Computed values

Task: estimate the r2SCAN meta-GGA result for O20Sn9Ti (No. 12).
Answer: volume of the unit cell 715.2 Å³ and number of atoms in the cell 60

Q: What does SevenNet-l3i5 (machine-learned potential) give for As4Ga4InSb (No. 8)?
A: The volume of the unit cell is 520.4 Å³, the number of formula units Z is 2 and the volume per atom is 26.02 Å³.